Compound & Symmetry & Case & measured & Functional & Calculated bandgap energy [eV] \\
\hline
O$_{6}$P$_{2}$Pd & Pmna, orthorhombic & - & - & GW (G₀W₀@r²SCAN) & 5.0 \\
Al2CO & I-42d & - & - & DFT-PBEsol & 1.8 \\
Ge$_{2}$Mn & P4/mmm, tetragonal & nonmagnetic calculation & - & DFT-r2SCAN & 0.0 \\
F$_{2}$OSi & P2$_{1}$, monoclinic & - & - & DFT-HSE06 & 8.9 \\
CoNiPd$_{2}$Sb$_{8}$ & P-1, triclinic & +0.75% (001) biaxial strain & - & DFT-HSE06 & 0.0 \\
Ga$_{2}$N$_{3}$ScZr$_{6}$ & C2/m, monoclinic & - & - & HISS & 0.0 \\
Cr$_{8}$CuFe$_{2}$NiS$_{16}$ & R3m, rhombohedral & - & - & DFT-r2SCAN & 0.1 \\
dhcp palladium & - & -0.8% uniaxial strain parallel to [11-20] & unstrained Pd (Fm-3m): band gap = 0 eV (a metal, no gap) & LAK & 0.0 \\